With r²SCAN, we obtain for FeCaO3 [No. 204] (remark: the magnetic order is undecided) a net moment per formula unit of 3.79 μB.
Calculations on CoHf2As [No. 11] with r²SCAN yield a magnetic moment of 0.00 μB/formula unit.
With r²SCAN, we obtain for pyrochlore La2Hf2O7 [Fd-3m] a magnetic moment of 0.00 μB per formula unit.
With r²SCAN, we obtain for Al2AgGe2As5 [No. 5] a total magnetic moment per formula unit of 0.00 μB.
Calculations on EuSi2 [No. 213] with GGA-PBEsol (remark: another spin order may be lower) yield a magnetic moment per formula unit of 6.97 μB.
Calculations on TiGe2F8 [No. 12] with r2SCAN+U+rVV10 yield a magnetic moment per formula unit of 0.00 μB.
Calculations on NiTlFeO4 [Pnma] with PBE+U yield a magnetic moment per formula unit of 0.00 μB.
With r2SCAN+rVV10, we obtain for ScCdCsSe2S [No. 63] a magnetic moment per formula unit of 0.00 μB.